1. Cu3HfTa3O12 (101) surface (P2/c, #13): r2SCAN surface energy γ 1.27 J/m^2
2. Ta4MoMn (111) surface (P4/mmm, #123), no spin: r2SCAN surface energy γ 3.01 J/m^2
3. Ti2ZnAl (P4/mmm), (001) surface: r2SCAN surface energy γ 2.00 J/m^2
4. Ba2TiSnO6 (211) surface (Fm-3m, #225): r2SCAN surface energy γ 1.19 J/m^2
5. Cr2ZrTaO8 (010) surface (Cmmm, #65), terminated by 2 O over Cr2ZrTaO4: r2SCAN surface energy γ 0.89 J/m^2
6. ScGa (010) surface (Cmcm, #63), terminated by Sc over Ga: r2SCAN surface energy γ 0.98 J/m^2
7. Mg3ZnTe4 (100) surface (P-43m, #215), terminated by a half-occupied layer of Mg over 2 Te: r²SCAN+rVV10 surface energy γ 0.63 J/m^2
8. BaAgScSe2S (Cmcm), (001) surface, ending in half a plane of BaAgS over Se: r2SCAN surface energy γ 0.57 J/m^2